Calculated properties

compound & space group & functional & isochoric molar heat capacity at 50 K [J/(mol K)] & isochoric molar heat capacity at 100 K [J/(mol K)] & isochoric molar heat capacity at 200 K [J/(mol K)] & isochoric molar heat capacity at 298 K [J/(mol K)] & isochoric molar heat capacity at 600 K [J/(mol K)] & isochoric molar heat capacity at 1000 K [J/(mol K)] \\
\hline
AsCr$_{2}$ & P4/nmm, No. 129 & DFT (r2SCAN) & 18.6 & 46.8 & 65.7 & 70.5 & 73.8 & 74.4 \\
MgMnO$_{6}$Te & P312, No. 149 & r²SCAN+U & 12.6 & 47.7 & 115.2 & 157.5 & 203.4 & 216.0 \\
AlCu$_{2}$InSe$_{4}$ & I$\bar{4}$2m, No. 121 & DFT (r2SCAN) & 69.6 & 130.4 & 175.2 & 187.2 & 196.0 & 198.4 \\
Sr2Zn2As3 & C2/m & DFT (r2SCAN) & 67.2 & 128.8 & 161.0 & 168.0 & 172.9 & 174.3 \\